Q: What does DFT-r2SCAN give for Na1 Np1 O8 S1 W1 (space group #5)?
A: The energy above the hull (EAH) is 30 meV per atom, the E_coh is 5.65 eV atom⁻¹, the density is 6.45 g/cm³ and the DFT+SOC formation energy is -2.367 eV atom⁻¹.

Task: estimate the DFT-r2SCAN result for Pd8 S1 Se2 (space group #12).
Answer: plasma frequency 2.96 eV, root mean square (RMS) electron velocity on the Fermi surface 3.18 ×10⁵ m/s, ρ0 × λ 19.6 ×10⁻¹⁶ Ω m², smallest principal plasma frequency 2.00 eV, largest principal plasma frequency 3.60 eV and ρλ along the most favorable axis 13.3 ×10⁻¹⁶ Ω m²